hexagonal Y3Ni2Ag3 (space group P-62m), under biaxial strain of +1% in the (0001) plane by r2SCAN → energy relative to the unstrained cell 1.777 meV/atom, mean in-plane stress, positive in tension 1.197 GPa